crystal; space group; system; functional; remark; result
non-crystalline O45.45Si36.36N18.18; -; C(O) defect; HSE; "this method missed its lab check in oxides; a learned potential made the glass; HSE06 spreads holes too much in silica; only 3 of 6 sites gave a value"; σ[ε_vert(0→+1) − E_VBM] over sites 0.25 eV
Na6MnO4; P6_3mc; -; r2SCAN+U and HSE06; -; "high-frequency dielectric constant ε∞ 2.94; ε_ionic 6.04; real part of the refractive index 1.72; n_max − n_min 0.022; reflectance R (hν < Eg) 0.069; high-frequency polarizability α∞ 13.9 Å³ per formula unit"